DFT results

## Cu₄BaAs₂ in Cmmm
r²SCAN results
stiffness coefficient c11: 139 GPa
stiffness coefficient c12: 60.7 GPa
stiffness coefficient c13: 20.1 GPa
stiffness coefficient c22: 88.4 GPa
stiffness coefficient c23: 48.7 GPa
stiffness coefficient c33: 138 GPa

## C₈H₈ClN₃S in P-1
r²SCAN+rVV10 shifted to the HSE06 gap results
refractive index n at 42° from [010] (λ = 589 nm): 1.59
refractive index n at 49° from [010] (λ = 589 nm): 1.94
refractive index at 589 nm in a direction 43° from the a axis: 2.56